DFT results

[EAM (force field)] MgCu3 [R-3m]: unit cell volume (hexagonal axes, 12 atoms) = 178.4 Å³, volume per atom = 14.87 Å³
[r2SCAN] Hg2WMoN4 [P-6m2]: cell volume = 104.3 Å³, number of atoms in the cell = 8
[PBEsol] Ti-Nb-Mo-Fe compound Ti₄Nb₃MoFe₄ [P2/m]: unit cell volume (12 atoms) = 176.4 Å³
[r2SCAN] LaRu₂Si₂ (lanthanum ruthenium silicide) [I4/mmm]: conventional cell volume = 178.9 Å³, number of atoms in the cell = 10
[r2SCAN+rVV10] SrCuScTe₃ (strontium copper scandium telluride) [Cmcm]: unit cell volume = 660.0 Å³, number of formula units Z = 4
[r2SCAN] La-Y-Zr compound LaYZr₂ [P4mm]: conventional cell volume = 117.8 Å³, number of atoms in the cell = 4
[r2SCAN+rVV10] rubidium tribromoplumbate [Cmcm]: cell volume (20 atoms) = 707.8 Å³, volume per atom = 35.39 Å³
[LDA] Ca2MgTe3 [Immm]: cell volume V = 342.7 Å³, number of formula units Z = 2
[MACE-MPA-0 (machine-learned potential)] GeSi7C8 [P3m1]: unit-cell volume = 172.7 Å³, number of formula units Z = 1, volume per atom = 10.79 Å³
[PBE+D3(BJ)] titanium(III) nitride [I4/mmm]: unit-cell volume = 88.69 Å³, number of formula units Z = 4, volume per atom = 11.09 Å³
[r2SCAN+rVV10] Pb₃₁MoSe₃₂ (lead molybdenum selenide) [I4/mmm]: cell volume (128 atoms) = 3670 Å³
[r2SCAN] ZrCoB4 [Cmmm]: unit cell volume (24 atoms) = 209.5 Å³, volume per atom = 8.730 Å³
[PET-OMat-S (machine-learned potential)] Ti₄NbN₅ (titanium niobium nitride) [Immm]: volume of the conventional unit cell (Z = 2) = 198.3 Å³, volume per atom = 9.917 Å³
[MACE-MPA-0+D3(BJ) (machine-learned potential)] MgHgZn2Se4 [P3m1]: unit cell volume = 201.9 Å³, number of atoms in the cell = 8, volume per atom = 25.23 Å³
[r2SCAN0] AlB2-type magnesium diboride [P6/mmm]: unit cell volume (3 atoms) = 28.44 Å³
[r2SCAN+U+rVV10] MnV5Cl12 [P-3m1]: volume of the conventional unit cell (36 atoms) = 788.4 Å³